DFT results

Calculations on ZrTi7N4 [Amm2] with PET-OMat-S (machine-learned potential) yield a conventional cell volume (24 atoms) of 310.5 Å³.
Calculations on ZnSiPSb [I2_12_12_1] with PET-OMAD-S+D3(BJ) (machine-learned potential) yield a unit cell volume (16 atoms) of 349.2 Å³.